## PbS4Sr3 (Pmmm)
HSE06 hybrid DFT results
calculated least direct gap: 2.94 eV
density: 4.56 g/cm³
energy above competing phases: -1 meV/atom